VZr2TiN4 (#65) by DFT (r2SCAN) (remark: doubtful) => density of states within about 0.2 eV of the Fermi energy 0.293 states/eV per atom, spin polarization near the Fermi level -45.09 %, highest spin magnetic moment among all atomic sites 1.963 Bohr magnetons
SrCa2Zn (#99) by DFT (r2SCAN) => density of states within about 0.2 eV of the Fermi energy 0.985 states/eV per atom, Fermi-surface average of vF 3.309 10⁵ m/s, Drude plasma energy ħω_p averaged over directions 3.809 eV, ωp (basal plane) 3.700 eV, c-axis Drude plasma frequency 4.020 eV, ⟨ρλ⟩ (orientational average) 17.00 10⁻¹⁶ Ω m²
Pt2Ge (#189), cell parameters taken from Ni2Ge by DFT (PBEsol) => density of states within about 0.2 eV of the Fermi energy 0.195 states/eV per atom
epsilon-titanium monoxide, ε_biax = +1.5% in the (0001) plane, all other strains zero by DFT (PBEsol) (remark: doubtful: the average over energy may be far from the value at the Fermi level itself, and can even change the other way) => density of states within about 0.2 eV of the Fermi energy 0.156 states/eV per atom
Hf2TaSe6 (#148), (0001)-plane biaxial strain: +1.6% by r2SCAN+D3(BJ) => density of states within about 0.2 eV of the Fermi energy 0.452 states/eV per atom, total energy per atom referenced to zero strain 5.679 meV per atom, avg. in-plane stress (+ = tension) 2.347 GPa
NiAuSn4 (#123) by hybrid DFT (HSE06) => density of states within about 0.2 eV of the Fermi energy 0.351 states/eV per atom
CoPb8 (P-62m) by DFT (PBEsol) => density of states within about 0.2 eV of the Fermi energy 0.561 states/eV per atom
BaNiPb2 (#63), +0.5% [100] uniaxial strain by DFT (PBEsol) => density of states within about 0.2 eV of the Fermi energy 0.684 states/eV per atom, total energy per atom referenced to zero strain 0.120 meV per atom, tension-positive uniaxial stress 0.271 GPa
Sc3Al (#221), cell parameters taken from Sc3Sn by SCAN => density of states within about 0.2 eV of the Fermi energy 1.514 states/eV per atom, Fermi-surface average of vF 2.291 10⁵ m/s
CrB-type yttrium monosilicide, (100)-plane biaxial strain: +3% by DFT-LDA => density of states within about 0.2 eV of the Fermi energy 0.606 states/eV per atom, Fermi-surface average of vF 3.936 10⁵ m/s, total energy per atom referenced to zero strain 21.99 meV per atom, avg. in-plane stress (+ = tension) 5.307 GPa
RuSn2 (#140), (110)-plane biaxial strain: -1% by hybrid DFT (HSE06) => density of states within about 0.2 eV of the Fermi energy 0.459 states/eV per atom, total energy per atom referenced to zero strain 3.438 meV per atom, avg. in-plane stress (+ = tension) -2.841 GPa
Ta3RuCd2 (P4/mmm) by PBEsol+SOC => density of states within about 0.2 eV of the Fermi energy 0.881 states/eV per atom